Computed values

Formula	Symmetry	Case	Functional	Frequency below which heat is carried in 100 nm grains (50%) [cm-1]	Frequency below which heat is carried in 100 nm grains (90%) [cm-1]
NaSmSe$_{2}$	R-3m, #166	T = 300 K	r2SCAN+rVV10	70	141
MgNiFe4O8	C2/m	at 600 K	r2SCAN+U	103	262
InCrO$_{3}$	R-3, #148	T = 600 K	r2SCAN+U	88	251
MnV(PO4)2F2	P-1	at 300 K	r2SCAN+U	95	357
LaCoIrO6	P312	at 300 K	r2SCAN+U	75	271
Tl2PtCl6 (thallous chloroplatinate)	Fm-3m	T/K = 300	r2SCAN+rVV10	27	160
Ga$_{2}$TaSbO$_{8}$	Cmmm, #65	T = 300 K	r²SCAN	122	293
ordered Hg$_{0.5}$Cd$_{0.5}$Se	P3m1, #156	T = 300 K	r2SCAN+rVV10	42	99